Computed values

SevenNet-0 (machine-learned potential) predicts that Au₄B (space group R3̄m, no. 166) has a unit-cell volume (hexagonal axes, Z = 6) of 510.6 Å³.
PBE gives SnHfSrBaO₆ (space group Pmmm, no. 47) a unit-cell volume of 143.3 Å³ and a number of formula units Z of 1.
PET-MAD-S 1.6 (machine-learned potential) predicts that AlKS₂ (space group I4̄m2, no. 119) has a unit-cell volume (8 atoms) of 181.1 Å³ and a volume per atom of 22.64 Å³.
LDA predicts that ScYSe₂ (space group P4/mmm, no. 123) has a unit-cell volume of 83.60 Å³ and a number of formula units Z of 1.
r2SCAN predicts that SrPH (space group R3m) has a unit-cell volume (hexagonal axes) of 188.3 Å³ and a number of atoms in the cell of 9.
r2SCAN gives Ta36AuSi17C18 (space group R3m) a unit-cell volume (hexagonal axes, 216 atoms) of 2976 Å³ and a volume per atom of 13.78 Å³.
SevenNet-0 (machine-learned potential) gives In₂BeGeN₄ (space group I4̄2m, no. 121) a unit-cell volume (16 atoms) of 201.2 Å³.
r2SCAN+rVV10 gives SnHfS₂Se₂ (space group C2/m, no. 12) a unit-cell volume of 296.0 Å³, a number of formula units Z of 2 and a volume per atom of 24.67 Å³.